DFT results

Crystal & Symmetry & Case & Functional & Result \\
\hline
MnTi5Te10 & P-1 & - & r²SCAN+rVV10 & sizes of spin moments (with spin-orbit coupling, Mn) 4.15 μB; net spin moment (with spin-orbit coupling) 2.68 μB per formula unit \\
CaTiIr$_2$ & No. 123 & - & r²SCAN & states at Fermi level with spin-orbit coupling 0.36 per eV per atom; cohesive energy with spin-orbit coupling 5.57 eV/atom \\
TiN(001) on LaInO3(001) (orthorhombic perovskite structure) & - & - & r²SCAN+rVV10 & spacing 1.98 Å \\
TiV$_5$Sb$_2$ & No. 115 & Si-on-Sb substitution, 1 in 8 & PBEsol & substitution energy -0.75 eV \\
InGa$_6$AlN$_8$ & No. 111 & - & HSE06 & calculated smallest direct gap 2.800 eV \\
WPtCu & No. 129 & - & MACE-MPA-0 (machine-learned potential) & lowest optical phonon at the zone centre (negative if imaginary) 40.86 cm⁻¹ \\
NbCu$_3$ & No. 221 & on the lattice of NbRu3 & MACE-MPA-0 (machine-learned potential) & shear modulus (Hill average) 22.45 GPa; Young's modulus (Hill average) 62.91 GPa; elastic constant C11 117.7 GPa; elastic constant C12 99.97 GPa; elastic constant C44 41.00 GPa; Poisson's ratio (Hill average) 0.401 \\
ThRhAl & P-62m & Rh 3d5/2 core level & HSE06 & binding energy from the Fermi level 305.31 eV \\
scandium(III) selenide (Sc$_2$Se$_3$) & No. 70 & - & BEEF-vdW & volume 24.8 Å³ per atom \\
HfNi$_6$Sn & No. 187 & - & PBEsol & lowest optical phonon at the zone centre (negative if imaginary) 89.21 cm⁻¹; resistivity from phonons at 300 K (in the basal plane) 47.57 μΩ cm; resistivity from phonons at 300 K (along c) 13.99 μΩ cm; electron-phonon coupling constant λ 0.174; electrons' mean free path at 300 K 7.933 nm \\
FeSbSe & No. 14 & - & r²SCAN & static permittivity 35.0 \\
Ga4Al2Sn & P-1 & - & HSE06 & calculated band gap 0.00 eV \\